| compound | space group | functional | result |
|---|---|---|---|
| rock salt lanthanum monosulfide | - | LDA | cell volume V (8 atoms) 192.0 Å³ |
| hexagonal-diamond germanium | - | LDA | cell volume V 90.92 Å³; number of atoms in the cell 4 |
| 4H-silver | #194 | SCC-DFTB (tight binding) | cell volume V 77.06 Å³; number of atoms in the cell 4 |
| rhombohedral ScFBrI | #160 | r2SCAN+D3(BJ) | cell volume V (hexagonal axes) 278.3 Å³; number of formula units Z 3; volume per atom 23.20 Å³ |
| orthorhombic Zn3Cu | #47 | PET-OMAD-S (machine-learned potential) | cell volume V (4 atoms) 52.10 Å³ |
| Sc3NiZn2 | P2/m | r²SCAN | cell volume V (Z = 1) 104.7 Å³; volume per atom 17.45 Å³ |
| cubic Np2Ni13Rh8B6 | #225 | r²SCAN | cell volume V 1328 Å³; number of formula units Z 4 |
| triclinic BiMg2HgAl5Te9 | #1 | r2SCAN+rVV10 | cell volume V (Z = 1) 578.9 Å³ |
| chalcopyrite copper gallium sulfide | - | r2SCAN+D3 | cell volume V 292.8 Å³; number of atoms in the cell 16 |
| NaCuHgHfSSe3 | P1 | HSE06 | cell volume V 213.9 Å³; number of atoms in the cell 8 |
| rhombohedral ZrTiN2 | #166 | r²SCAN | cell volume V (hexagonal axes) 129.5 Å³; number of atoms in the cell 12; volume per atom 10.79 Å³ |
| tetragonal Hf3MnPd2 | #99 | r²SCAN | cell volume V 108.7 Å³; number of atoms in the cell 6; volume per atom 18.11 Å³ |
| orthorhombic LiDyTi2O6 | #31 | r²SCAN | cell volume V (20 atoms) 214.8 Å³ |
| Pd5Al3 | Cmmm | r²SCAN | cell volume V (Z = 2) 229.4 Å³; volume per atom 14.34 Å³ |
| cubic Y4RhAl | #216 | r²SCAN | cell volume V 2471 Å³; number of atoms in the cell 96 |
| rhombohedral MgHg4S2Se3 | #160 | r²SCAN | cell volume V (hexagonal axes) 825.0 Å³; number of formula units Z 3; volume per atom 27.50 Å³ |
| monoclinic Ga3SeS | #10 | HSE06 | cell volume V 207.1 Å³; number of formula units Z 2 |
| monoclinic FeCoSi4 | #12 | PBEsol | cell volume V 302.5 Å³; number of formula units Z 4; volume per atom 12.60 Å³ |
| tetragonal CoNiAl2 | #123 | PBEsol | cell volume V (Z = 1) 45.99 Å³; volume per atom 11.50 Å³ |
| cubic Cs6Ga12Ge13Si4Sb5 | #216 | r2SCAN+rVV10 | cell volume V (Z = 4) 4058 Å³ |
| MoSSe | P-6m2 | PBE+D3(BJ) | cell volume V (6 atoms) 110.5 Å³; volume per atom 18.41 Å³ |
| Ir5Ni | P4/mmm | r²SCAN | cell volume V (Z = 1) 81.65 Å³ |
| LiBrF4 | I-4 | r²SCAN | cell volume V (12 atoms) 180.8 Å³; volume per atom 15.07 Å³ |
| tetragonal Pt4Zn3Al | #139 | HSE06 | cell volume V (Z = 2) 228.2 Å³ |
| Na2AgI3 | P-3m1 | r²SCAN | cell volume V (Z = 1) 190.9 Å³; volume per atom 31.81 Å³ |
| Fe3Co4Si | I4/mmm | MACE-MPA-0 (machine-learned potential) | cell volume V 361.7 Å³; number of atoms in the cell 32 |
| monoclinic Sr4SeS3 | #12 | r2SCAN+rVV10 | cell volume V 447.8 Å³; number of formula units Z 2; volume per atom 27.99 Å³ |
| Pr2Fe3B4C2 | C2/c | PBE | cell volume V 479.2 Å³; number of formula units Z 4; volume per atom 10.89 Å³ |
| SrUO4 | R-3m | MACE-MPA-0 (machine-learned potential) | cell volume V (hexagonal axes, Z = 3) 254.5 Å³ |
| rhombohedral Ta2In2C | #166 | r2SCAN+SOC | cell volume V (hexagonal axes, Z = 3) 261.4 Å³ |
| monoclinic Ba2BiGa11O20 | #8 | r²SCAN | cell volume V 895.6 Å³; number of formula units Z 2 |
| La2Rh3Ge | R-3m | PBEsol | cell volume V (hexagonal axes, 18 atoms) 330.7 Å³ |